DFT results

Compound  Symmetry  Method  Refractive index at 589 nm (across c)  Refractive index at 589 nm (along c)
tetragonal BiAl2Se4  P4/nnc  r2SCAN+rVV10 shifted to the HSE06 gap  3.08  2.84